Calculated properties

orthorhombic BeCN2 in Amm2, no. 38 by HSE06 with spin-orbit coupling where it matters, at 300 K → hole density-of-states effective mass (HSE06) 3.66 mₑ
antiperovskite Ca3PN in Pnma, no. 62, carriers: holes by HSE06 with spin-orbit coupling where it matters, at 300 K → hole density-of-states effective mass (HSE06) 0.86 mₑ
tetragonal AgIn2SbTe2 in I-4m2, no. 119 by HSE06 with spin-orbit coupling where it matters, at 300 K → hole density-of-states effective mass (HSE06) 0.30 mₑ